Computed values

Task: estimate the SevenNet-0 (machine-learned potential) result for BaAl (P-1).
Answer: Voigt–Reuss–Hill shear modulus 8.03 GPa, Young's modulus (Voigt–Reuss–Hill average) 21.59 GPa, Poisson's ratio (Voigt–Reuss–Hill average) 0.344, polycrystalline P-wave velocity 3.001 km s⁻¹, shear sound speed (polycrystalline) 1.465 km s⁻¹ and Debye temperature derived from elastic moduli 147.8 K